Computed values

When CaRh2PdB [P4/mmm] is calculated with r²SCAN, the zz component of the Ca electric-field-gradient tensor in its principal axis system is -0.33 ×10²¹ V/m², the asymmetry parameter η of the Ca EFG tensor is 0.00, the magnitude of C_Q(Ca) is 0.329 MHz, the position of the highest-frequency peak in the calcium NQR spectrum is 0.070 MHz, the zz component of the Rh electric-field-gradient tensor in its principal axis system is -5.27 ×10²¹ V/m² and the asymmetry parameter η of the Rh EFG tensor is 0.36.
We ran r²SCAN on Sc6In2BO [Fm-3m] and found that its zz component of the Sc electric-field-gradient tensor in its principal axis system is -6.31 ×10²¹ V/m², its asymmetry parameter η of the Sc EFG tensor is 0.00, its magnitude of C_Q(Sc) is 33.6 MHz, its position of the highest-frequency peak in the scandium NQR spectrum is 7.19 MHz, its zz component of the In electric-field-gradient tensor in its principal axis system is 0.00 ×10²¹ V/m² and its zz component of the B electric-field-gradient tensor in its principal axis system is 0.00 ×10²¹ V/m².
We ran r²SCAN on orthorhombic MgRhGe [Pnma, no. 62] and found that its zz component of the Mg electric-field-gradient tensor in its principal axis system is -1.12 ×10²¹ V/m², its asymmetry parameter η of the Mg EFG tensor is 0.02, its magnitude of C_Q(Mg) is 5.41 MHz, its position of the highest-frequency peak in the magnesium NQR spectrum is 1.62 MHz, its zz component of the Rh electric-field-gradient tensor in its principal axis system is -3.12 ×10²¹ V/m² and its asymmetry parameter η of the Rh EFG tensor is 0.79.
We ran r²SCAN on Sc2CoGa2 [C2/m] and found that its zz component of the Co electric-field-gradient tensor in its principal axis system is -2.49 ×10²¹ V/m², its asymmetry parameter η of the Co EFG tensor is 0.17, its magnitude of C_Q(Co) is 25.3 MHz and its position of the highest-frequency peak in the cobalt NQR spectrum is 5.41 MHz.